First-principles data

Ni3AuSn2Sb (nickel gold tin antimonide) (space group P1); PBEsol+DMFT; electronic specific heat coefficient: 9.520 mJ/(mol K²)
silver hexacyanocobaltate (Ag3Co(CN)6) (space group P-31m); r²SCAN; 50 K vibrational entropy: 78 J/(mol K); 100 K vibrational entropy: 163 J/(mol K); 200 K vibrational entropy: 301 J/(mol K); 298 K vibrational entropy: 406 J/(mol K); 600 K vibrational entropy: 627 J/(mol K); 1000 K vibrational entropy: 806 J/(mol K)
V2ReSi (vanadium rhenium silicide) (space group Ama2); r²SCAN; energy above the convex hull: 0.0 meV per atom; atomisation energy per atom: 5.98 eV atom⁻¹; D(EF): 0.50 per eV per atom; band-structure Sommerfeld coefficient γ_band: 4.76 mJ/(mol K²); D_calc: 10.1 g/cm^3; formation energy with SOC: -0.574 eV atom⁻¹
intermetallic Pd4PtBi (space group C2/m); r²SCAN; energy above the convex hull: 13 meV per atom; atomisation energy per atom: 4.23 eV atom⁻¹; D(EF): 0.52 per eV per atom; band-structure Sommerfeld coefficient γ_band: 7.38 mJ/(mol K²); D_calc: 13.96 g/cm^3; formation energy with SOC: -0.116 eV atom⁻¹
Sr3Ag3In (space group C2/m); r²SCAN; energy above the convex hull: 37 meV per atom; atomisation energy per atom: 2.67 eV atom⁻¹; D(EF): 0.60 per eV per atom; band-structure Sommerfeld coefficient γ_band: 9.94 mJ/(mol K²); D_calc: 5.49 g/cm^3
intermetallic Zr2MoRu (space group P4/mmm); r²SCAN; energy above the convex hull: 98 meV per atom; atomisation energy per atom: 6.14 eV atom⁻¹; D(EF): 0.78 per eV per atom; band-structure Sommerfeld coefficient γ_band: 7.36 mJ/(mol K²); D_calc: 8.79 g/cm^3
eta-Ti4Ni2O; r²SCAN; constant-volume heat capacity (Cv, 50 K): 21.0 J/(mol K); constant-volume heat capacity (Cv, 100 K): 76.3 J/(mol K); constant-volume heat capacity (Cv, 200 K): 133.0 J/(mol K); constant-volume heat capacity (Cv, 298 K): 153.3 J/(mol K); constant-volume heat capacity (Cv, 600 K): 168.7 J/(mol K); constant-volume heat capacity (Cv, 1000 K): 172.2 J/(mol K)
ZrTi4Co5 (space group P4/mmm); r²SCAN; energy above the convex hull: 17 meV per atom; atomisation energy per atom: 5.18 eV atom⁻¹; D(EF): 0.55 per eV per atom; band-structure Sommerfeld coefficient γ_band: 13.0 mJ/(mol K²); D_calc: 6.88 g/cm^3
PdNiBi (space group P-62m); PBEsol+DMFT; electronic specific heat coefficient: 4.086 mJ/(mol K²)
Pu2Tc2Ge2C (space group C2/m); r²SCAN; energy above the convex hull: 0.0 meV per atom; atomisation energy per atom: 5.41 eV atom⁻¹; D(EF): 0.79 per eV per atom; band-structure Sommerfeld coefficient γ_band: 12.95 mJ/(mol K²); D_calc: 11 g/cm^3; formation energy with SOC: -0.498 eV atom⁻¹
Sr19Cu19O41 (strontium copper oxide) (space group Cmmm); r²SCAN; energy above the convex hull: 24 meV per atom; atomisation energy per atom: 4.72 eV atom⁻¹; D(EF): 0.14 per eV per atom; band-structure Sommerfeld coefficient γ_band: 25.3 mJ/(mol K²); D_calc: 5.72 g/cm^3
amorphous HfO2-Al2O3-La2O3-TiO2 (25.2 mol% TiO2, 13.2 mol% Al2O3 and 12.6 mol% La2O3, balance HfO2); r2SCAN+rVV10 (remark: a learned potential made the glass); vibrational entropy at 300 K: 2.32 k_B per atom; ZPE: 70.6 meV per atom